DFT results

According to r²SCAN, CCe2N4 [P-3m1] has a bulk elastic modulus of 122 GPa.
At the r²SCAN level, Ag5PtY6 [Cmmm] shows a bulk elastic modulus of 79 GPa.
According to r²SCAN, LiPdAl2 [Fm-3m] has a bulk elastic modulus of 115 GPa.
At the GGA-PBEsol level, N3VW2 [R32] shows a bulk elastic modulus of 395 GPa.
At the r²SCAN level, Cu2In2MgS5 [C2221] shows a bulk elastic modulus of 70 GPa.
According to r²SCAN, Mo2SiTc [P42/mmc] has a bulk elastic modulus of 274 GPa.
At the r2SCAN+U level, AsCoO6V [P-31c] shows a bulk elastic modulus of 159 GPa.
According to SevenNet-0 (machine-learned potential), Co4MoTi5 [P4/mmm] has a bulk elastic modulus of 174 GPa.